First-principles data

| crystal | space group | method | result |
|---|---|---|---|
| ZrScAg8 | P4/m | DFT-HSE06 | cell volume (Z = 1) 180.8 Å³; volume per atom 18.08 Å³ |
| Sr2NbSnO6 | P4/mmm | PET-OMat-S (machine-learned potential) | unit cell volume 139.5 Å³; number of atoms in the cell 10 |
| Zr2AsTe2 | R-3m | vdW-DF3-opt2 | unit cell volume (hexagonal axes) 383.4 Å³; number of atoms in the cell 15 |
| Ti3O3N2 | Cmcm | DFT-HSE06 | conventional cell volume 366.4 Å³; number of formula units Z 4 |
| Nb2ZrCr | Cmmm | MACE-MPA-0 (machine-learned potential) | volume of the conventional unit cell 141.3 Å³; number of atoms in the cell 8 |
| Sr2Ge3O8 | C2/m | DFT-r2SCAN | unit cell volume (Z = 2) 328.6 Å³; volume per atom 12.64 Å³ |
| Ga4AlInN2As4 | P1 | HSE12 | cell volume V (12 atoms) 227.3 Å³ |
| MoCu2 | Fd-3m | DFT-PBEsol | unit-cell volume (Z = 8) 298.7 Å³; volume per atom 12.45 Å³ |